According to r2SCAN meta-GGA, Ga3Ge [P4/mmm] has an electronic DOS at the Fermi energy of 0.39 per eV per atom.

According to r2SCAN meta-GGA, SrAu4Ge3 [P4/mmm] has an electronic DOS at the Fermi energy of 0.34 per eV per atom.

According to r2SCAN meta-GGA, Sc9HfAl2 [P4/mmm] has an electronic DOS at the Fermi energy of 0.92 per eV per atom.

At the r2SCAN meta-GGA level, LuIrH3 [Cmcm] shows an electronic DOS at the Fermi energy of 0.073 per eV per atom.

According to r2SCAN meta-GGA, Mg2Ir3Si [Cmmm] has an electronic DOS at the Fermi energy of 0.18 per eV per atom.

At the r2SCAN+rVV10 level, SnTe [P63/mmc] shows an electronic DOS at the Fermi energy of 0.15 per eV per atom.

At the r2SCAN meta-GGA level, Sr2Cu4GeSi3 [P-4m2] shows an electronic DOS at the Fermi energy of 0.37 per eV per atom.

At the r2SCAN meta-GGA level, Sc2MgPd2Zn2 [C2/m] shows an electronic DOS at the Fermi energy of 0.56 per eV per atom.

At the r2SCAN meta-GGA level, RbRa4F10 [I4/mmm] shows an electronic DOS at the Fermi energy of 0.96 per eV per atom.

According to r2SCAN meta-GGA, CaAg2Ga [Pnma] has an electronic DOS at the Fermi energy of 0.31 per eV per atom.

According to r2SCAN+rVV10, La8Ir3PTe4 [R-3m] has an electronic DOS at the Fermi energy of 0.63 per eV per atom.

At the r2SCAN meta-GGA level, MgTi4S8 [R-3m] shows an electronic DOS at the Fermi energy of 0.41 per eV per atom.